First-principles data

crystal  symmetry  method  highest linear electro-optical (Pockels) coefficient [pm/V]  maximum electro-optic figure of merit n³r [pm/V]  largest n³r divided by the dielectric constant along the field [pm/V]
Sr2SnS4  #40  r2SCAN and r2SCAN+rVV10  3.72  39.4  3.62
ordered MgTe0.5Se0.5  #160  r2SCAN and r2SCAN+rVV10  0.81  8.15  1.15